Calculated properties

HgZn3SSe3 in Cm by GLLB-SC → harmonic average of the effective mass of holes over crystal directions 0.253 m0
Zr$_{3}$Ge (110)/bcc W (110) stack by r2SCAN+rVV10 → work of separation (WoS) 4.53 J m⁻², shortest interatomic distance across the interface 2.60 Å, work function difference (Zr$_{3}$Ge minus W) -1.22 eV